Computed values

Calculations on ordered RaI0.5Br1.5 in Pmn21 with hybrid DFT (HSE06) yield a theoretical Eg^dir of 5.03 eV. With r2SCAN+rVV10, we obtain for K2 Se3 in Cmc21 a theoretical Eg^dir of 1.09 eV. With hybrid DFT (HSE06), we obtain for B1 In1 Pb1 Se4 in I-4 a theoretical Eg^dir of 2.30 eV. Calculations on KCu5S3 in Cmcm with DFT (r2SCAN) yield a theoretical Eg^dir of 0.92 eV.